{"formula": "C3NbSiTa", "sg": "P3m1, trigonal", "xc": "SCAN+rVV10", "unit cell volume (6 atoms) [Å³]": 76.45}
{"formula": "Mg3Pt2Si2Zn", "sg": "P3m1, trigonal", "xc": "DFT-PBEsol", "volume of the unit cell [Å³]": 129.6, "number of formula units Z": 1}
{"formula": "cesium yttrium diphosphate", "sg": "P2_1/c, monoclinic", "xc": "DFT (r2SCAN)", "unit cell volume [Å³]": 741.4, "number of formula units Z": 4, "volume per atom [Å³]": 16.85}
{"formula": "GePbS6Se2Zr2", "sg": "Cm, monoclinic", "xc": "PET-OMat-S+D3(BJ) (machine-learned potential)", "volume of the conventional unit cell [Å³]": 546.7, "number of formula units Z": 2}
{"formula": "Ag2Sb4Sr3Zn2", "sg": "P-3m1, trigonal", "xc": "DFT (r2SCAN)", "conventional cell volume [Å³]": 310.7, "number of formula units Z": 1, "volume per atom [Å³]": 28.24}
{"formula": "zinc blende GeSi", "xc": "SCAN", "cell volume [Å³]": 170.5, "number of formula units Z": 4}
{"formula": "Zr2Cu", "sg": "I4/mmm", "xc": "r2SCAN+rVV10", "unit cell volume [Å³]": 114.7, "number of formula units Z": 2}
{"formula": "Mg2Nb2O7", "sg": "C2/m, monoclinic", "xc": "MACE-MPA-0 (machine-learned potential)", "unit cell volume (Z = 2) [Å³]": 308.8, "volume per atom [Å³]": 14.04}
{"formula": "Ag3BiSe4", "sg": "I-42m, tetragonal", "xc": "DFT (r2SCAN)", "conventional cell volume [Å³]": 452.5, "number of formula units Z": 2}
{"formula": "NbVCo2", "sg": "P4/mmm", "xc": "DFT (r2SCAN)", "volume of the unit cell [Å³]": 53.40, "number of atoms in the cell": 4, "volume per atom [Å³]": 13.35}
{"formula": "AlBaGe", "sg": "P-6m2, hexagonal", "xc": "DFT (r2SCAN)", "volume of the conventional unit cell [Å³]": 85.29, "number of formula units Z": 1}
{"formula": "CaCo2Si2", "sg": "I4/mmm, tetragonal", "xc": "DFT (r2SCAN)", "unit-cell volume (Z = 2) [Å³]": 147.8}
{"formula": "AuGaSeTe", "sg": "I2_12_12_1, orthorhombic", "xc": "DFT-PBEsol", "volume of the conventional unit cell [Å³]": 428.7, "number of formula units Z": 4}
{"formula": "Al4LaO12Y3", "sg": "Im-3m, cubic", "xc": "MACE-MPA-0 (machine-learned potential)", "unit-cell volume [Å³]": 418.4, "number of formula units Z": 2, "volume per atom [Å³]": 10.46}
{"formula": "BBr2Ta2", "sg": "P-3m1, trigonal", "xc": "r2SCAN+rVV10", "cell volume V (Z = 1) [Å³]": 94.00}
{"formula": "gold monosulfide", "sg": "Fm-3m, cubic", "xc": "DFT (LDA)", "volume of the conventional unit cell (Z = 4) [Å³]": 136.4}